Y5NiSe4 (I4/m) by HSE06 → unit cell volume (Z = 2) 472.0 Å³
Si2Ti3 (P4/mbm) by r²SCAN → cell volume V 151.4 Å³, number of formula units Z 2
LiMo3O12V (P1) by r2SCAN+rVV10 → unit cell volume (17 atoms) 197.0 Å³
IrPdSb4 (P21/c) by r²SCAN → unit-cell volume (Z = 2) 273.4 Å³, volume per atom 22.78 Å³
Ca2ScTaO6 (R-3) by MS0 → unit cell volume (hexagonal axes) 376.0 Å³, number of atoms in the cell 30
2H beta-gallium selenide by PBE+D4 → volume of the conventional unit cell (Z = 4) 193.8 Å³, volume per atom 24.23 Å³
Au3Bi2Cs3 (R-3m) by r2SCAN+rVV10 → cell volume V (hexagonal axes) 882.2 Å³, number of formula units Z 3
CuMg2AlSe4 (I-42m) by HSE06 → cell volume V 386.1 Å³, number of formula units Z 2
AuBr2ClRb4 (P2/m) by LDA → unit cell volume 279.2 Å³, number of atoms in the cell 8
Cd4TeSeS2 (I-42m) by r2SCAN+rVV10 → cell volume V 449.0 Å³, number of atoms in the cell 16
BiInSe3 (R3m) by r2SCAN+rVV10 → unit-cell volume (hexagonal axes, Z = 3) 407.6 Å³, volume per atom 27.17 Å³
BiCu2O4 (I41/a) by r2SCAN+U → conventional cell volume (Z = 4) 325.1 Å³